First-principles data

Formula	Symmetry	System	Theory	Result
Ag<sub>6</sub>Se<sub>2</sub>F	C2/m, #12	-	r2SCAN	energy above hull 56 meV/atom; cohesive energy 2.89 eV/atom; states at Fermi level 0.15 per eV per atom; unenhanced Sommerfeld coefficient 3.24 mJ/(mol K²); density 8.51 g/cm³
Na<sub>2</sub>Y<sub>2</sub>O(BO<sub>3</sub>)<sub>2</sub>	P2<sub>1</sub>/c, #14	-	r2SCAN	isochoric heat capacity (50 K) 32 J/(mol K); isochoric heat capacity (100 K) 103 J/(mol K); isochoric heat capacity (200 K) 186 J/(mol K); isochoric heat capacity (298 K) 228 J/(mol K); isochoric heat capacity (600 K) 285 J/(mol K); isochoric heat capacity (1000 K) 308 J/(mol K)
YMn₃Al₄O₁₂	Im3̄, #204	-	r²SCAN+U	vibrational entropy (50 K) 8 J/(mol K); vibrational entropy (100 K) 48 J/(mol K); vibrational entropy (200 K) 164 J/(mol K); vibrational entropy (298 K) 284 J/(mol K); vibrational entropy (600 K) 568 J/(mol K); vibrational entropy (1000 K) 808 J/(mol K)
Co2Pd2AsP	P4mm	-	r2SCAN	energy above hull 0.0 meV/atom; cohesive energy 4.40 eV/atom; states at Fermi level 0.21 per eV per atom; unenhanced Sommerfeld coefficient 3.00 mJ/(mol K²); density 9.24 g/cm³
MnCo3	P63/mmc	+2% biaxial strain in the (0001) plane, other dimensions held	PBEsol+DMFT	electronic heat capacity coefficient γ 39.164 mJ/(mol K²)
Y-Ni-Al compound Y<sub>2</sub>Ni<sub>3</sub>Al	P6<sub>3</sub>/mmc, #194	-	r2SCAN	energy above hull 42 meV/atom; cohesive energy 4.76 eV/atom; states at Fermi level 0.72 per eV per atom; unenhanced Sommerfeld coefficient 10.14 mJ/(mol K²); density 6.52 g/cm³
Y2Zr4Al3N3	C2/c	-	r2SCAN	energy above hull 31 meV/atom; cohesive energy 5.91 eV/atom; states at Fermi level 0.37 per eV per atom; unenhanced Sommerfeld coefficient 10.6 mJ/(mol K²); density 5.31 g/cm³
titanium tin selenide (TiSnSe<sub>4</sub>)	C2/m, #12	-	r²SCAN+rVV10	energy above hull 66 meV/atom; cohesive energy 4.01 eV/atom; states at Fermi level 0.25 per eV per atom; unenhanced Sommerfeld coefficient 3.54 mJ/(mol K²); density 5.48 g/cm³; formation energy with spin-orbit coupling -0.806 eV/atom